Calculated properties

Crystal	Symmetry	Method	Result
BiZr3Te	P2_1/m	r²SCAN+rVV10	ε_2^inter(0.5 eV) 45; ε_2^inter(0.75 eV) 36; ε_2^inter(1 eV) 30; ε_2^inter(1.25 eV) 25; ε_2^inter(1.5 eV) 22; ε_2^inter(2 eV) 16
Ba6AuZn5	Cmmm	DFT-r2SCAN	mean atoms-in-molecules (AIM) basin volume for Ba 30.6 Å³; mean atoms-in-molecules (AIM) basin volume for Au 39.7 Å³; mean atoms-in-molecules (AIM) basin volume for Zn 35.7 Å³